First-principles data

r2SCAN with HSE06 band edges gives the Al interstitial in HfSiO4 [I4_1/amd] (in the growth regime where the defect forms most readily) a formation energy ΔE_f with the Fermi level at the center of the bandgap of 2.64 eV. hybrid DFT (HSE06) gives Ca4Nb2O9 [P21/c] a computed smallest direct band-gap energy E_g,dir of 5.07 eV, a ρ_calc of 4.25 g/cm3 and an E_hull (compound itself excluded from the hull) of -37 meV per atom. r2SCAN+rVV10 gives FrCuCrTe3 [P2_1/m] an average volume of francium atoms by Bader partitioning of 43.0 Å3, an average volume of copper atoms by Bader partitioning of 14.6 Å3, an average volume of chromium atoms by Bader partitioning of 12.1 Å3 and an average volume of tellurium atoms by Bader partitioning of 38.9 Å3. DFT (r2SCAN) predicts that a substitutional As impurity at the N site in θ-TaN (sublattice concentration 1/18) has an a of 2.971 Å, a unit-cell parameter c of 2.918 Å, a ⟨d⟩ from the doped site to its 6 NNs of 2.384 Å and a volume change per atom of 3.551 %. DFT (r2SCAN) gives SrLa2In3 [P4/mmm] an ε′(633 nm) of -7.0 and a dielectric loss factor ε″ at 633 nm wavelength of 21. hybrid DFT (HSE06) predicts that La8Pt2Se2TeS3 [C2/m] (-1.5% biaxial strain in the (100) plane) has a V/N of 27.2 A^3/atom. DFT (r2SCAN) predicts that CrIr3 [Pmmn] has an average volume of chromium atoms by Bader partitioning of 8.8 Å3 and an average volume of iridium atoms by Bader partitioning of 15.4 Å3. DFT (r2SCAN) gives ZrTiN [Pmmn] a one-dimensional rms displacement of Zr atoms at 298 K of 0.070 Å, a one-dimensional rms displacement of Ti atoms at 298 K of 0.060 Å and a one-dimensional rms displacement of N atoms at 298 K of 0.065 Å. DFT (r2SCAN) predicts that Ti2MnCo [Fm-3m] has a compression modulus of 186 GPa. r2SCAN+rVV10 gives Rb2AuVSe4 [Fddd] an energy above the convex hull of 5 meV per atom, a cohesive energy per atom of 3.62 eV atom⁻¹, a ρ_calc of 5.14 g/cm3 and an energy of formation including the spin-orbit interaction of -0.970 eV atom⁻¹. DFT (r2SCAN) predicts that glassy Ni46Zr54 (remark: a learned potential made the glass; this method failed its lab check) has a κ_tot(300 K) of 4.96 W/m-K, a thermal conductivity due to electrons at 300 K of 4.32 W/m-K and a vibrational contribution to the thermal conductivity at 300 K of 0.64 W/m-K. r2SCAN+rVV10 predicts that C14H10Li2O6 [P21/c] has an average phonon frequency of the Li atoms of 448 1/cm, an average phonon frequency of the H atoms of 1667 1/cm, an average phonon frequency of the C atoms of 882 1/cm and an average phonon frequency of the O atoms of 456 1/cm. r2SCAN+rVV10 gives Ba2GaGeAs [P21/m] a principal EFG component V_zz at the Ga site of 11.6 ×10²¹ V/m², an EFG asymmetry (Ga) of 0.26, a Ga NQCC (absolute value) of 48.0 MHz, a highest Ga NQR frequency of 24.3 MHz and an EFG asymmetry (Ge) of 0.99. r2SCAN+rVV10 predicts that BaPtBi [P-6m2] has a total spin moment (SOC included) of 0.05 μB per formula unit. AM05 predicts that SrAcGaO4 [I4mm] has a computed smallest direct gap of 3.577 eV. r2SCAN+rVV10 with dielectric-dependent hybrid r2SCAN band edges gives I-42d ZnSnAs2(110) on P-4m2 AlInAs2(100) [zincblende (110)] (remark: not checked against measurements) a VBO (ZnSnAs2 relative to AlInAs2) of 0.37 eV and a CBO (ZnSnAs2 relative to AlInAs2) of -0.59 eV.